- CsAcTe4 in P4/nbm: r²SCAN+rVV10 average QTAIM charge of Cs 0.78 e, average QTAIM charge of Ac 1.88 e, average QTAIM charge of Te -0.66 e
- CoSn<sub>2</sub>Ti<sub>6</sub> in P-62m: r²SCAN average QTAIM charge of Ti 0.97 e, average QTAIM charge of Co -2.40 e, average QTAIM charge of Sn -1.70 e
- F<sub>8</sub>In<sub>2</sub>Mg in C2/m: r²SCAN average QTAIM charge of Mg 1.80 e, average QTAIM charge of In 2.24 e, average QTAIM charge of F -0.78 e
- N<sub>6</sub>Si<sub>2</sub>Sr<sub>5</sub> in C2/c: r²SCAN average QTAIM charge of Sr 1.46 e, average QTAIM charge of Si 3.06 e, average QTAIM charge of N -2.24 e
- InIr<sub>2</sub>Sc<sub>6</sub> in Immm: r²SCAN average QTAIM charge of Sc 1.28 e, average QTAIM charge of Ir -2.75 e, average QTAIM charge of In -2.20 e
- ClCsK<sub>2</sub>Mn<sub>3</sub>O<sub>14</sub>P<sub>4</sub> in P2/c: r²SCAN+U average QTAIM charge of Cs 0.90 e, average QTAIM charge of K 0.88 e, average QTAIM charge of Mn 1.59 e, average QTAIM charge of P 3.86 e, average QTAIM charge of O -1.58 e, average QTAIM charge of Cl -0.81 e
- C6H4N2O2S in P21/c: r²SCAN+rVV10 average QTAIM charge of C 0.48 e, average QTAIM charge of H 0.23 e, average QTAIM charge of O -1.12 e, average QTAIM charge of N -0.80 e, average QTAIM charge of S 0.07 e
- Bi<sub>2</sub>CsInK<sub>2</sub> in Ibam: r²SCAN+rVV10 average QTAIM charge of Cs 0.67 e, average QTAIM charge of K 0.76 e, average QTAIM charge of In 0.25 e, average QTAIM charge of Bi -1.22 e
- Na2Zn2O3 in P43212: r²SCAN average QTAIM charge of Na 0.86 e, average QTAIM charge of Zn 1.21 e, average QTAIM charge of O -1.38 e
- Ge<sub>2</sub>LaNi<sub>3</sub> in P6<sub>3</sub>/mmc: r²SCAN average QTAIM charge of La 1.48 e, average QTAIM charge of Ni -0.24 e, average QTAIM charge of Ge -0.38 e
- C<sub>9</sub>H<sub>4</sub>Ag<sub>2</sub>N<sub>2</sub>O<sub>3</sub> in C2/c: r²SCAN+rVV10 average QTAIM charge of Ag 0.60 e, average QTAIM charge of C 0.06 e, average QTAIM charge of O -0.57 e, average QTAIM charge of N -0.22 e
- Ag<sub>5</sub>Cl<sub>12</sub>Sc<sub>2</sub> in C2/m: r²SCAN+rVV10 average QTAIM charge of Ag 0.68 e, average QTAIM charge of Sc 2.01 e, average QTAIM charge of Cl -0.62 e